Bi2MnSnS6 (space group Pnnm); r²SCAN+rVV10; net magnetic moment: 0.00 μB per formula unit
NiCu (space group Pm-3m); r²SCAN+SOC; net magnetic moment: 0.22 μB per formula unit
FeAlF5 (space group Immm); RPBE (remark: other calculations of this phase find no net moment); net magnetic moment: 4.00 μB per formula unit
V12P7 (space group P-6); DFT-r2SCAN; net magnetic moment: 0.00 μB per formula unit
K2(NO2)(NO3) (space group Ima2); DFT-r2SCAN; net magnetic moment: 0.00 μB per formula unit
Mg5ScS6 (space group C2/m); DFT-r2SCAN; net magnetic moment: 0.00 μB per formula unit
Ta4NiSi (space group P4/mcc); DFT-r2SCAN; net magnetic moment: 0.00 μB per formula unit
epsilon1-Cu3Ge; DFT-r2SCAN; net magnetic moment: 0.00 μB per formula unit
RbCu6As2 (space group I4/mmm); DFT-r2SCAN; net magnetic moment: 0.00 μB per formula unit
TiVSnC (space group P63mc); DFT-PBEsol; net magnetic moment: 0.00 μB per formula unit
hexagonal NH4F; r²SCAN+D3; net magnetic moment: 0.00 μB per formula unit
rhombohedral NiF3 (space group R-3c); DFT-PBE; net magnetic moment: 1.0 μB per formula unit
CaCuZnP2 (space group P3m1); r²SCAN+rVV10; net magnetic moment: 0.00 μB per formula unit
CoNiGe (space group Pnma); DFT-r2SCAN; net magnetic moment: 0.00 μB per formula unit
PbCu2O2 (space group C2/c); DFT-r2SCAN; net magnetic moment: 0.00 μB per formula unit
Sr3Ca4Bi4 (space group Immm); r²SCAN+rVV10; net magnetic moment: 1.99 μB per formula unit
ZrNi2Si3 (space group I4/mmm); DFT-r2SCAN; net magnetic moment: 0.00 μB per formula unit
Mg7Sn2Bi2 (space group R-3m); DFT-r2SCAN; net magnetic moment: 0.00 μB per formula unit
Ru3IrCo3 (space group P3m1); DFT-PBE (remark: another spin order may be lower); net magnetic moment: 4.51 μB per formula unit
Nd2Ru3Pd (space group R-3m); DFT-r2SCAN (remark: 4f moments left out); net magnetic moment: 0.00 μB per formula unit
RbAuPb3 (space group I4mm); r²SCAN+rVV10; net magnetic moment: 0.00 μB per formula unit
TlBiO2 (space group C2/c); DFT-r2SCAN; net magnetic moment: 0.00 μB per formula unit
KNaEuTaO5 (space group P4/nmm); DFT-r2SCAN; net magnetic moment: 0.00 μB per formula unit
Hf5NbC6 (space group C2/m); DFT-r2SCAN; net magnetic moment: 0.00 μB per formula unit
Y3RuSb6 (space group R-3m); r²SCAN+rVV10; net magnetic moment: 0.00 μB per formula unit
BaSc2Ge2 (space group I4/mmm); r²SCAN+rVV10; net magnetic moment: 0.00 μB per formula unit
Cs2MnP2O7 (space group Cc); PBE+U; net magnetic moment: 0.00 μB per formula unit
KTlSe2 (space group I-42d); DFT-r2SCAN; net magnetic moment: 0.00 μB per formula unit
Ag2ZnBr2Cl2 (space group C2); r²SCAN+rVV10; net magnetic moment: 0.00 μB per formula unit
BaCr2RuO6 (space group P-1); r²SCAN+U (remark: the magnetic order is undecided); net magnetic moment: 4.0 μB per formula unit
SnTe (space group Pnma); vdW-DF3-opt2; net magnetic moment: 0.00 μB per formula unit
CaZn2CoTe4 (space group R-3m); DFT-r2SCAN (remark: the magnetic order is undecided); net magnetic moment: 0.00 μB per formula unit